stannite Cu2CdSiTe4 [I-42m] by HSE06+D3 => unit cell volume (Z = 2) 428.2 Å³
In3GaAs4 [Cm] by r²SCAN => unit cell volume 431.2 Å³, number of formula units Z 2, volume per atom 26.95 Å³
Co1 Pd2 Pt1 Si4 [Pm, #6] by MACE-MPA-0 (machine-learned potential) => unit cell volume (Z = 1) 113.0 Å³
Cu1 La2 O4 [Cmce, #64] by GGA-PBEsol => unit cell volume (Z = 4) 374.4 Å³
Ir1 Ni5 [P-62m, #189] by MACE-MPA-0 (machine-learned potential) => unit cell volume 69.68 Å³, number of atoms in the cell 6
As1 Br1 Mg2 [R-3m, #166] by GGA-PBE => unit cell volume (hexagonal axes) 280.0 Å³, number of formula units Z 3
Br2 Hg9 O6 [P-1, #2] by r2SCAN+D4 => unit cell volume (17 atoms) 332.0 Å³
Ir1 Mo1 O5 [Amm2, #38] by DFT-LDA => unit cell volume (Z = 2) 177.2 Å³, volume per atom 12.66 Å³
Ga1 I1 Te1 [Pnma, #62] by r2SCAN+D4 => unit cell volume (12 atoms) 425.0 Å³
rock-salt VC by AM05 => unit cell volume 69.55 Å³, number of formula units Z 4
Ba5 Bi2 O2 [P4/mmm, #123] by SevenNet-0 (machine-learned potential) => unit cell volume (9 atoms) 324.0 Å³
Mn2Fe5Ni [Imm2] by GGA-PBEsol => unit cell volume (16 atoms) 161.8 Å³, volume per atom 10.11 Å³
Bi2Te3-type In2Te3 [R-3m] by rVV10 => unit cell volume (hexagonal axes, Z = 3) 483.2 Å³
ilmenite NiTiO3 [R-3] by rigid-ion Morse (force field) => unit cell volume (hexagonal axes) 311.8 Å³, number of formula units Z 6, volume per atom 10.39 Å³
Li1 Na1 Nb2 S6 [R3, #146] by GGA-PBE => unit cell volume (hexagonal axes) 629.3 Å³, number of formula units Z 3
Cu1 Ru1 [Pm-3m, #221] by optB86b-vdW => unit cell volume 25.26 Å³, number of formula units Z 1